With r²SCAN, we obtain for V₂HfScSi₂ (P-3m1) a max. atomic moment of 1.98 μ_B, a magnetization of 0.00 T, an unsigned degree of spin polarisation at E_F of 0.0 % and an energy of the lowest non-ferromagnetic order relative to the ferromagnetic state of -237 meV per magnetic atom.
With r2SCAN+rVV10, we obtain for Tl2Cu3Pd2PtO8 (Pmm2) a max. atomic moment of 0.45 μ_B, a magnetization of 0.00 T, an unsigned degree of spin polarisation at E_F of 0.0 % and an energy of the lowest non-ferromagnetic order relative to the ferromagnetic state of -10 meV per magnetic atom.
Calculations on Cr₂LiF₆ (C2) with r²SCAN yield a max. atomic moment of 3.11 μ_B, a magnetization of 0.83 T and an energy of the lowest non-ferromagnetic order relative to the ferromagnetic state of 4 meV per magnetic atom.
With r2SCAN+rVV10, we obtain for double perovskite ReCrCa₂O₆ a max. atomic moment of 2.22 μ_B, a magnetization of 0.11 T, an unsigned degree of spin polarisation at E_F of 100 % and an energy of the lowest non-ferromagnetic order relative to the ferromagnetic state of -113 meV per magnetic atom.